InVN2Cl2 in #8
functional: DFT (LDA)
unit cell volume (Z = 2): 209.2 Å³
volume per atom: 17.44 Å³

joegoldsteinite (MnCr2S4)
functional: vdW-DF-cx
unit-cell volume (56 atoms): 980.0 Å³
volume per atom: 17.50 Å³